Computed values

* TiZrC2 (space group I4_1/amd, #141): r²SCAN lowest optical-branch frequency at the BZ center (negative for an imaginary mode) 208.9 cm^-1
* MgAl (space group Fd-3m, #227): PET-OMat-S (machine-learned potential) lowest optical-branch frequency at the BZ center (negative for an imaginary mode) 157.6 cm^-1
* WMo3N4 (space group P-6m2, #187): GGA-PBEsol lowest optical-branch frequency at the BZ center (negative for an imaginary mode) 112.3 cm^-1, phonon-limited basal-plane resistivity at room temperature 11.19 μΩ·cm, ρ_c (phonon-limited, 300 K) 64.21 μΩ·cm, electron-phonon coupling strength λ 0.615, mean free path of electrons at room temperature 5.511 nm
* TiTaCu2 (space group P4/mmm): PET-OMat-S (machine-learned potential) lowest optical-branch frequency at the BZ center (negative for an imaginary mode) 120.9 cm^-1
* RePt (space group Pmma): GGA-PBE lowest optical-branch frequency at the BZ center (negative for an imaginary mode) 73.61 cm^-1
* hexagonal lithium phosphide, -2% biaxial strain in the (0001) plane: GGA-PBEsol lowest optical-branch frequency at the BZ center (negative for an imaginary mode) 132.7 cm^-1
* TiNbGe2 (space group R-3m, #166): GGA-PBEsol lowest optical-branch frequency at the BZ center (negative for an imaginary mode) 170.1 cm^-1
* B2 YZn (space group Pm-3m, #221), +3% uniaxial strain along [001], other dimensions held: r²SCAN lowest optical-branch frequency at the BZ center (negative for an imaginary mode) 138.7 cm^-1, phonon-limited basal-plane resistivity at room temperature 43.83 μΩ·cm, ρ_c (phonon-limited, 300 K) 34.80 μΩ·cm, electron-phonon coupling strength λ 0.546, mean free path of electrons at room temperature 3.172 nm; vs expt.: unstrained YZn (β' (ordered beta-brass type), Pm-3m): resistivity 30 μΩ cm (single crystal, 298 K, approximate value)
* MoTaW2 (space group P4mm, #99): GGA-PBEsol lowest optical-branch frequency at the BZ center (negative for an imaginary mode) 120.7 cm^-1, phonon-limited basal-plane resistivity at room temperature 3.982 μΩ·cm, ρ_c (phonon-limited, 300 K) 3.925 μΩ·cm, electron-phonon coupling strength λ 0.201, mean free path of electrons at room temperature 23.13 nm
* NaNCO (space group R3m, #160), -0.75% biaxial strain in the (0001) plane: GGA-PBEsol lowest optical-branch frequency at the BZ center (negative for an imaginary mode) 119.6 cm^-1
* calcite LuBO3 (space group R-3c): GGA-PBEsol lowest optical-branch frequency at the BZ center (negative for an imaginary mode) 97.53 cm^-1, directionally averaged lattice thermal conductivity κ_L at room temperature 7.713 W/m·K, lattice thermal conductivity κ_⊥ (normal to c) at room temperature 7.492 W/m·K, lattice thermal conductivity κ_L along c at room temperature 8.156 W/m·K, Tr(κ_L)/3 at room temperature with zero isotopic mass variance 7.816 W/m·K
* In2GeSiO7 (space group Cm, #8), -0.75% biaxial strain in the (100) plane: GGA-PBE lowest optical-branch frequency at the BZ center (negative for an imaginary mode) 93.99 cm^-1
* TaCo2Ag (space group P4/mmm, #123): GGA-PBEsol lowest optical-branch frequency at the BZ center (negative for an imaginary mode) 101.7 cm^-1
* TaNbS8 (space group P422, #89): GGA-PBEsol lowest optical-branch frequency at the BZ center (negative for an imaginary mode) 146.8 cm^-1
* tetragonal CaO2 (space group I4/mmm): r2SCAN+rVV10 lowest optical-branch frequency at the BZ center (negative for an imaginary mode) -70.61 cm^-1
* HfZr2CN2 (space group P3m1, #156): PET-MAD-S 1.6 (machine-learned potential) lowest optical-branch frequency at the BZ center (negative for an imaginary mode) 114.5 cm^-1